First-principles data

formula & symmetry & functional & result \\
\hline
BaGe2 & P6/mmm & r2SCAN & volume of the unit cell (3 atoms) 84.84 Å³; volume per atom 28.28 Å³ \\
CsScSTe & R3m & PBEsol & conventional cell volume (hexagonal axes, 12 atoms) 351.2 Å³ \\
HfMnRhGe & F-43m & MS2 & cell volume (16 atoms) 227.6 Å³ \\
hexagonal InGaO3 & P63/mmc & PBEsol & volume of the unit cell 115.8 Å³; number of atoms in the cell 10; volume per atom 11.58 Å³ \\
β-brass (CuZn) & - & r2SCAN & unit cell volume 24.86 Å³; number of atoms in the cell 2 \\
GaAl7N8 & Cm & r2SCAN & conventional cell volume 337.0 Å³; number of formula units Z 2 \\
GaZr2AsS2 & P-4m2 & PBE & cell volume (Z = 1) 107.8 Å³ \\
Li2ZnS2 & P3m1 & r2SCANh & unit cell volume (5 atoms) 82.50 Å³ \\
BaAg2AlSn & Imm2 & r2SCAN+SOC & cell volume V 254.1 Å³; number of formula units Z 2; volume per atom 25.41 Å³ \\
RbHI2 & I4/mcm & r2SCAN & unit cell volume (Z = 4) 611.5 Å³ \\
Ba2Cd & I4/mmm & rev-vdW-DF2 & volume of the unit cell (Z = 2) 268.2 Å³ \\
Y4Rh4Pb3Si & I4mm & r2SCAN+SOC & unit-cell volume 529.3 Å³; number of formula units Z 2; volume per atom 22.05 Å³ \\
Cu2HgZrSe2Te2 & Fmm2 & LDA & unit-cell volume 823.2 Å³; number of formula units Z 4 \\
Tb2Rh2Ge & C2/c & r2SCAN & volume of the conventional unit cell (Z = 4) 396.0 Å³ \\
Sn2GeTe3 & P-3m1 & MS2 & cell volume 174.4 Å³; number of formula units Z 1 \\
Dy3Mn7BC & P63/mmc & PBE & unit cell volume 342.0 Å³; number of formula units Z 2 \\
chalcopyrite AgInTe2 & - & rev-vdW-DF2 & unit cell volume 546.6 Å³; number of atoms in the cell 16 \\
ScLaSi2O7 & C2 & MACE-MPA-0 (machine-learned potential) & cell volume (22 atoms) 287.4 Å³ \\
Cd2SSe & P-4m2 & PBEsol & unit cell volume 104.6 Å³; number of formula units Z 1 \\
Y2Zn3Ge & Pmc21 & r2SCAN & unit cell volume 238.0 Å³; number of atoms in the cell 12; volume per atom 19.83 Å³ \\
PaTaO5 & C2/c & r2SCAN & unit cell volume (Z = 4) 397.3 Å³ \\
Li8N2Te & I41md & r2SCAN & conventional cell volume (Z = 4) 523.6 Å³ \\
HfSnO4 & P-4m2 & PBE & volume of the unit cell 69.82 Å³; number of formula units Z 1; volume per atom 11.64 Å³ \\
PdNi2Ga & P4/mmm & LDA & conventional cell volume 47.35 Å³; number of formula units Z 1 \\